Simulation summary

Compound  Symmetry  Theory  States at the Fermi level per eV per atom of its element (Bi 6s)  States at the Fermi level per eV per atom of its element (Bi 6p)  States at the Fermi level per eV per atom of its element (In 5s)  States at the Fermi level per eV per atom of its element (In 5p)  States at the Fermi level per eV per atom of its element (O 2p)
Bi2InO6  P321  r2SCAN  0.22  0.029  0.008  0.018  0.19